| Compound | Space group | Method | Magnetisation μ_0M computed with the r²SCAN functional [T] |
|---|---|---|---|
| Co3Ga | P4/mmm | r2SCAN | 1.29 |